DFT results

| crystal | space group | method | effective mass of holes in a direction inclined at 9° to [101] [m_0] | b-axis hole effective mass [m_0] | effective mass of holes in a direction inclined at 9° to [10−1] [m_0] |
|---|---|---|---|---|---|
| MnSeO3 | P21/c | r2SCAN+U | 4.3 | 9.3 | 10 |